DFT results

DFT-r2SCAN gives ZrNi4Al8 [I4/mmm, no. 139] an absorptive part of the interband relative permittivity at 3 eV of 14 and an absorptive part of the interband relative permittivity at 5 eV of 14. DFT-r2SCAN gives LuTiGe [P4/nmm] an absorptive part of the interband relative permittivity at 3 eV of 13 and an absorptive part of the interband relative permittivity at 5 eV of 8.2. DFT-r2SCAN gives YbGa2 [P63/mmc, no. 194] an absorptive part of the interband relative permittivity at 0.5 eV of 36, an absorptive part of the interband relative permittivity at 0.75 eV of 34, an absorptive part of the interband relative permittivity at 1 eV of 33, an absorptive part of the interband relative permittivity at 1.25 eV of 23, an absorptive part of the interband relative permittivity at 1.5 eV of 15 and an absorptive part of the interband relative permittivity at 2 eV of 47. DFT-r2SCAN predicts that Sc2W3Si4 [P21/c, no. 14] has an absorptive part of the interband relative permittivity at 3 eV of 15 and an absorptive part of the interband relative permittivity at 5 eV of 9.9. DFT-r2SCAN gives Mn3Co [P4/mmm, no. 123] an absorptive part of the interband relative permittivity at 0.5 eV of 30, an absorptive part of the interband relative permittivity at 0.75 eV of 16, an absorptive part of the interband relative permittivity at 1 eV of 24, an absorptive part of the interband relative permittivity at 1.25 eV of 26, an absorptive part of the interband relative permittivity at 1.5 eV of 22 and an absorptive part of the interband relative permittivity at 2 eV of 26. DFT-r2SCAN gives Sc2Hf2Zr [R-3m] an absorptive part of the interband relative permittivity at 0.5 eV of 80, an absorptive part of the interband relative permittivity at 0.75 eV of 50, an absorptive part of the interband relative permittivity at 1 eV of 39, an absorptive part of the interband relative permittivity at 1.25 eV of 32, an absorptive part of the interband relative permittivity at 1.5 eV of 22 and an absorptive part of the interband relative permittivity at 2 eV of 15. DFT-r2SCAN predicts that MgZn2Al3 [Immm, no. 71] has an absorptive part of the interband relative permittivity at 3 eV of 14 and an absorptive part of the interband relative permittivity at 5 eV of 2.2. DFT-r2SCAN predicts that Ba3AuAl4 [Pmmn, no. 59] has an absorptive part of the interband relative permittivity at 3 eV of 10 and an absorptive part of the interband relative permittivity at 5 eV of 4.6. DFT-r2SCAN gives ThSiS [I4/mmm] an absorptive part of the interband relative permittivity at 3 eV of 12 and an absorptive part of the interband relative permittivity at 5 eV of 11. DFT-r2SCAN predicts that Mg3Zr2In3 [Pmmm] has an absorptive part of the interband relative permittivity at 3 eV of 14 and an absorptive part of the interband relative permittivity at 5 eV of 12. DFT-r2SCAN predicts that LiCa2Pd3 [R-3m, no. 166] has an absorptive part of the interband relative permittivity at 0.5 eV of 37, an absorptive part of the interband relative permittivity at 0.75 eV of 44, an absorptive part of the interband relative permittivity at 1 eV of 30, an absorptive part of the interband relative permittivity at 1.25 eV of 17, an absorptive part of the interband relative permittivity at 1.5 eV of 13 and an absorptive part of the interband relative permittivity at 2 eV of 12. DFT-r2SCAN predicts that LaNiCuGaSn [P4/nmm, no. 129] has an absorptive part of the interband relative permittivity at 3 eV of 10 and an absorptive part of the interband relative permittivity at 5 eV of 8.3. DFT-r2SCAN predicts that SrMgAl [Imma, no. 74] has an absorptive part of the interband relative permittivity at 0.5 eV of 63, an absorptive part of the interband relative permittivity at 0.75 eV of 46, an absorptive part of the interband relative permittivity at 1 eV of 31, an absorptive part of the interband relative permittivity at 1.25 eV of 26, an absorptive part of the interband relative permittivity at 1.5 eV of 17 and an absorptive part of the interband relative permittivity at 2 eV of 14. DFT-r2SCAN gives Hf2IrAl3 [P63/mmc, no. 194] an absorptive part of the interband relative permittivity at 0.5 eV of 39, an absorptive part of the interband relative permittivity at 0.75 eV of 29, an absorptive part of the interband relative permittivity at 1 eV of 27, an absorptive part of the interband relative permittivity at 1.25 eV of 25, an absorptive part of the interband relative permittivity at 1.5 eV of 21 and an absorptive part of the interband relative permittivity at 2 eV of 21. DFT-r2SCAN predicts that LiRh2Zn3 [Cmmm, no. 65] has an absorptive part of the interband relative permittivity at 3 eV of 8.3 and an absorptive part of the interband relative permittivity at 5 eV of 7.9. DFT-r2SCAN predicts that Pd3Ag4Bi [I4/mmm, no. 139] has an absorptive part of the interband relative permittivity at 0.5 eV of 111, an absorptive part of the interband relative permittivity at 0.75 eV of 51, an absorptive part of the interband relative permittivity at 1 eV of 31, an absorptive part of the interband relative permittivity at 1.25 eV of 26, an absorptive part of the interband relative permittivity at 1.5 eV of 22 and an absorptive part of the interband relative permittivity at 2 eV of 16. DFT-r2SCAN gives Pd6Ga2Sb [P-62m, no. 189] an absorptive part of the interband relative permittivity at 0.5 eV of 58, an absorptive part of the interband relative permittivity at 0.75 eV of 29, an absorptive part of the interband relative permittivity at 1 eV of 19, an absorptive part of the interband relative permittivity at 1.25 eV of 21, an absorptive part of the interband relative permittivity at 1.5 eV of 21 and an absorptive part of the interband relative permittivity at 2 eV of 20. DFT-r2SCAN gives Ba2Pd4Sn3 [Cmce, no. 64] an absorptive part of the interband relative permittivity at 0.5 eV of 88, an absorptive part of the interband relative permittivity at 0.75 eV of 48, an absorptive part of the interband relative permittivity at 1 eV of 28, an absorptive part of the interband relative permittivity at 1.25 eV of 21, an absorptive part of the interband relative permittivity at 1.5 eV of 16 and an absorptive part of the interband relative permittivity at 2 eV of 11. DFT-r2SCAN gives SrZnGa2Sn [Imm2, no. 44] an absorptive part of the interband relative permittivity at 0.5 eV of 112, an absorptive part of the interband relative permittivity at 0.75 eV of 44, an absorptive part of the interband relative permittivity at 1 eV of 26, an absorptive part of the interband relative permittivity at 1.25 eV of 17, an absorptive part of the interband relative permittivity at 1.5 eV of 22 and an absorptive part of the interband relative permittivity at 2 eV of 23. DFT-r2SCAN gives LaRuSbO [P4/nmm, no. 129] an absorptive part of the interband relative permittivity at 0.5 eV of 4.9, an absorptive part of the interband relative permittivity at 0.75 eV of 5.7, an absorptive part of the interband relative permittivity at 1 eV of 5.4, an absorptive part of the interband relative permittivity at 1.25 eV of 5.7, an absorptive part of the interband relative permittivity at 1.5 eV of 7.5 and an absorptive part of the interband relative permittivity at 2 eV of 18. DFT-r2SCAN gives CrMnFeSb [F-43m, no. 216] an absorptive part of the interband relative permittivity at 0.5 eV of 21, an absorptive part of the interband relative permittivity at 0.75 eV of 13, an absorptive part of the interband relative permittivity at 1 eV of 11, an absorptive part of the interband relative permittivity at 1.25 eV of 19, an absorptive part of the interband relative permittivity at 1.5 eV of 28 and an absorptive part of the interband relative permittivity at 2 eV of 19. DFT-r2SCAN predicts that NdZn [Pm-3m, no. 221] has an absorptive part of the interband relative permittivity at 0.5 eV of 28, an absorptive part of the interband relative permittivity at 0.75 eV of 23, an absorptive part of the interband relative permittivity at 1 eV of 22, an absorptive part of the interband relative permittivity at 1.25 eV of 29, an absorptive part of the interband relative permittivity at 1.5 eV of 29 and an absorptive part of the interband relative permittivity at 2 eV of 19. DFT-r2SCAN predicts that SmNiB4 [I4/mmm] has an absorptive part of the interband relative permittivity at 3 eV of 9.7 and an absorptive part of the interband relative permittivity at 5 eV of 7.4. DFT-r2SCAN predicts that Sc3ZrSn2C2 [P3m1] has an absorptive part of the interband relative permittivity at 3 eV of 11 and an absorptive part of the interband relative permittivity at 5 eV of 8.1. DFT-r2SCAN predicts that Hf2Ir3Si [R-3m, no. 166] has an absorptive part of the interband relative permittivity at 3 eV of 14 and an absorptive part of the interband relative permittivity at 5 eV of 11. DFT-r2SCAN predicts that Y3Pd4Si4 [Immm, no. 71] has an absorptive part of the interband relative permittivity at 0.5 eV of 89, an absorptive part of the interband relative permittivity at 0.75 eV of 54, an absorptive part of the interband relative permittivity at 1 eV of 30, an absorptive part of the interband relative permittivity at 1.25 eV of 17, an absorptive part of the interband relative permittivity at 1.5 eV of 12 and an absorptive part of the interband relative permittivity at 2 eV of 8.5. DFT-r2SCAN predicts that Zr2Ag [C2/m] has an absorptive part of the interband relative permittivity at 3 eV of 15 and an absorptive part of the interband relative permittivity at 5 eV of 6.5. DFT-r2SCAN predicts that YMg5Rh [Cmcm, no. 63] has an absorptive part of the interband relative permittivity at 0.5 eV of 116, an absorptive part of the interband relative permittivity at 0.75 eV of 77, an absorptive part of the interband relative permittivity at 1 eV of 49, an absorptive part of the interband relative permittivity at 1.25 eV of 35, an absorptive part of the interband relative permittivity at 1.5 eV of 23 and an absorptive part of the interband relative permittivity at 2 eV of 15. DFT-r2SCAN gives Ca2Pd3Si2 [C2/m, no. 12] an absorptive part of the interband relative permittivity at 3 eV of 10 and an absorptive part of the interband relative permittivity at 5 eV of 5.5. DFT-r2SCAN predicts that La2YPt3Ge4 [P-4m2] has an absorptive part of the interband relative permittivity at 0.5 eV of 69, an absorptive part of the interband relative permittivity at 0.75 eV of 32, an absorptive part of the interband relative permittivity at 1 eV of 23, an absorptive part of the interband relative permittivity at 1.25 eV of 20, an absorptive part of the interband relative permittivity at 1.5 eV of 19 and an absorptive part of the interband relative permittivity at 2 eV of 16. DFT-r2SCAN gives CuAgZn6 [Pmm2] an absorptive part of the interband relative permittivity at 3 eV of 18 and an absorptive part of the interband relative permittivity at 5 eV of 3.2. DFT-r2SCAN predicts that ZrAu2Zn8 [Immm, no. 71] has an absorptive part of the interband relative permittivity at 3 eV of 18 and an absorptive part of the interband relative permittivity at 5 eV of 4.8.